DFT results

LiGeSbTe3 in P21/m was studied in the study of doping limits (r2SCAN, against HSE06's band edges), where its p-type doping limit above the valence-band top equals 0.30 eV and its n-type doping limit below the conduction-band bottom equals 0.918 eV.